Computed values

Calculations on a-HfO2 with a HfTa overlayer with DFT (r2SCAN) (remark: a learned potential made the glass) yield a vacuum work function of the electrode cleaved from the insulator of 3.626 eV and an unrelaxed W_ad of 3.654 J m⁻².

With DFT (r2SCAN), we obtain for crystalline V on amorphous ZrO2 with 2 O/nm² between them (remark: a learned potential made the glass) a vacuum work function of the electrode cleaved from the insulator of 4.671 eV and an unrelaxed W_ad of 3.855 J m⁻².

Calculations on a-ZrO2 with a crystalline HfN overlayer with DFT (r2SCAN) (remark: a learned potential made the glass) yield a vacuum work function of the electrode cleaved from the insulator of 2.803 eV and an unrelaxed W_ad of 3.304 J m⁻².

Calculations on a-Al2O3 with a HfPb overlayer with DFT (r2SCAN) (remark: a learned potential made the glass) yield a vacuum work function of the electrode cleaved from the insulator of 4.023 eV and an unrelaxed W_ad of 0.666 J m⁻².

With DFT (r2SCAN), we obtain for crystalline HfWC2 on amorphous ZrO2 with 4.5 O/nm² between them (remark: a learned potential made the glass) a vacuum work function of the electrode cleaved from the insulator of 5.184 eV.

Calculations on a-ZrO2 with a Ba3Au overlayer with DFT (r2SCAN) (remark: a learned potential made the glass) yield a vacuum work function of the electrode cleaved from the insulator of 2.38 eV.

With DFT (r2SCAN), we obtain for a-Al2O3 with a CdRu overlayer (remark: a learned potential made the glass) a vacuum work function of the electrode cleaved from the insulator of 3.87 eV and an unrelaxed W_ad of 0.615 J m⁻².

Calculations on a-ZrO2 with a Ta3Rh overlayer with DFT (r2SCAN) (remark: a learned potential made the glass) yield a vacuum work function of the electrode cleaved from the insulator of 4.068 eV and an unrelaxed W_ad of 3.424 J m⁻².

Calculations on a-HfO2 with a crystalline WAlN2 overlayer with DFT (r2SCAN) (remark: a learned potential made the glass) yield a vacuum work function of the electrode cleaved from the insulator of 3.976 eV and an unrelaxed W_ad of 2.963 J m⁻².